Simulation summary

## As2TeSeS (P1)
r2SCAN+D4 results
total magnetic moment: 0.00 μB/formula unit

## tetragonal CrPt₄NiP (P4/mmm, #123)
AM05 results
remark: another spin order may be lower
total magnetic moment: 3.09 μB/formula unit

## La2ScZrNi4 (Pmm2)
r2SCAN meta-GGA results
total magnetic moment: 0.00 μB/formula unit

## RbCrTi3O8 (P1)
r2SCAN+rVV10 results
remark: the magnetic order is undecided
total magnetic moment: 3.00 μB/formula unit

## orthorhombic CrTaTe₄ (Cmmm, #65)
DFT (PBEsol) results
remark: another spin order may be lower
total magnetic moment: 2.72 μB/formula unit

## rhombohedral K₄Zn₅Mo₆O₂₅ (R3, #146)
r2SCAN meta-GGA results
total magnetic moment: 0.00 μB/formula unit

## tetragonal Ti₄CuAg (P4/mmm, #123)
r2SCAN meta-GGA results
total magnetic moment: 0.00 μB/formula unit

## Co4RhNiAl6 (Imm2)
DFT (PBEsol) results
remark: another spin order may be lower
total magnetic moment: 0.74 μB/formula unit

## monoclinic Mn₂Fe₂PdPt (P2/m, #10)
vdW-DF-cx results
remark: not the ground state
total magnetic moment: 13.28 μB/formula unit

## ScGeTe (P4/nmm)
r2SCAN meta-GGA results
total magnetic moment: 0.00 μB/formula unit

## monoclinic Hf₂Te (C2/m, #12)
DFT (PBEsol) results
total magnetic moment: 0.00 μB/formula unit

## cubic Ti₆PdIn (Pm-3, #200)
r2SCAN meta-GGA results
total magnetic moment: 0.00 μB/formula unit

## PrAsTe (Pnma)
HSE06 hybrid DFT results
remark: other calculations of this phase find no net moment
total magnetic moment: 2.00 μB/formula unit

## cubic Cs₃PtF (Pm-3m, #221)
r2SCAN+rVV10 results
total magnetic moment: 0.00 μB/formula unit

## triclinic NaMnO₂ (P-1, #2)
HSE06 hybrid DFT results
total magnetic moment: 0.00 μB/formula unit

## triclinic BiB₃S₄Cl (P-1, #2)
r2SCAN+rVV10 results
total magnetic moment: 0.00 μB/formula unit

## orthorhombic K₂NaSc₉In₆Se₁₈ (Cmcm, #63)
r2SCAN+rVV10 results
total magnetic moment: 0.00 μB/formula unit

## monoclinic Y₂PaCo₂ (C2/c, #15)
DFT (PBEsol) results
total magnetic moment: 0.00 μB/formula unit

## C26H20FeN10O4S2 (P-1)
r2SCAN+rVV10 results
total magnetic moment: 4.00 μB/formula unit

## Sr2CrIrO6 (I4/m)
r2SCAN meta-GGA results
total magnetic moment: 1.0 μB/formula unit

## monoclinic MgAs₂O₆ (C2/c, #15)
r2SCAN meta-GGA results
total magnetic moment: 0.00 μB/formula unit

## orthorhombic Mg₂Pd₂Si (Immm, #71)
r2SCAN meta-GGA results
total magnetic moment: 0.00 μB/formula unit

## orthorhombic MoTlO₄ (Cmmm, #65)
PBEsol+SOC results
remark: another spin order may be lower
total magnetic moment: 0.91 μB/formula unit

## orthorhombic Mn₇Fe₅Ge₆ (Amm2, #38)
r2SCAN meta-GGA results
total magnetic moment: 32.62 μB/formula unit

## tetragonal Ca₁₆Ge₁₅SiN₃₂ (I-4, #82)
r2SCANh results
total magnetic moment: 0.00 μB/formula unit

## orthorhombic HfZr₂VN₄ (Pmmm, #47)
DFT (PBEsol) results
remark: another spin order may be lower
total magnetic moment: 1.02 μB/formula unit

## tetragonal Sb₂OS₂ (P4/nmm, #129)
r2SCAN+rVV10 results
total magnetic moment: 0.00 μB/formula unit

## tetragonal Ti₄NbCo₅ (P4/mmm, #123)
DFT (PBEsol) results
total magnetic moment: 1.71 μB/formula unit

## tetragonal YbVO₄ (I4₁/amd, #141)
RPBE results
total magnetic moment: 1.00 μB/formula unit

## BaPdP (P213)
r2SCAN meta-GGA results
total magnetic moment: 0.00 μB/formula unit

## orthorhombic Cr₇C₃
vdW-DF-cx results
total magnetic moment: 0.00 μB/formula unit

## trigonal RhTiS₃ (P-31m, #162)
r2SCAN+rVV10 results
total magnetic moment: 0.00 μB/formula unit